| Crystal | Space group | Theory | Near-Fermi-level density of states (DOS, window half-width ≈ 0.4 eV) [states/eV per atom] |
|---|---|---|---|
| Zr3Mo13 | Amm2 | HSE06 | 0.532 |